Calculated properties

Within r2SCAN, CaMg2Ni9 (space group R-3m) is found to have a ΔEf of -0.1 eV atom⁻¹. Within r2SCAN, the (121) surface plane of orthorhombic barium cerate (space group Pnma, no. 62) is found to have a surface formation energy of 0.9 J m⁻². Within r2SCAN, CaPd₃As (space group Imma, no. 74) is found to have a 450 nm reflectance of 52 %, a 550 nm reflectance of 53 %, a 633 nm reflectance of 56 % and a 650 nm reflectance of 57 %. SrCaFe(PO₄)₂ (space group P1̄, no. 2) was studied in r2SCAN+U, where its Fe a-axis RMS displacement at 298 K equals 0.090 Å, its u_rms(Fe) along b at 298 K equals 0.096 Å, its root-mean-square displacement of iron along the c axis at 298 K equals 0.087 Å, its P a-axis RMS displacement at 298 K equals 0.077 Å, its u_rms(P) along b at 298 K equals 0.074 Å and its root-mean-square displacement of phosphorus along the c axis at 298 K equals 0.077 Å.